Computed values

At the DFT (r2SCAN) level, Ge5 Rh9 Y4 (No. 166) shows a ρ (I ∥ a) at 300 K of 110 μΩ-cm and a resistivity parallel to c at 300 K of 23 μΩ-cm.
At the DFT (r2SCAN) level, Pt1 Te1 (No. 166) shows a ρ (I ∥ a) at 300 K of 11 μΩ-cm and a resistivity parallel to c at 300 K of 24 μΩ-cm.
At the DFT-PBEsol level, MnNb3S6 (P6322) shows a ρ (I ∥ a) at 300 K of 76 μΩ-cm and a resistivity parallel to c at 300 K of 130 μΩ-cm. In the lab, it shows a resistivity of 150 μΩ cm (298 K, layered crystal).
At the DFT-PBEsol level, Ru4 Si12 Y3 (No. 64) shows a ρ (I ∥ a) at 300 K of 150 μΩ-cm, an electrical resistivity along the b axis at 300 K of 110 μΩ-cm and a resistivity parallel to c at 300 K of 120 μΩ-cm.